Computed values

With r²SCAN, we obtain for Cu3Au-type CrPt3 a rms displacement along one axis at 0 K (Cr) of 0.041 Å and a rms displacement along one axis at 0 K (Pt) of 0.029 Å.
Calculations on AgIn3 (space group #166) with r²SCAN yield a shear modulus of 14 GPa and a Young's modulus of 38 GPa.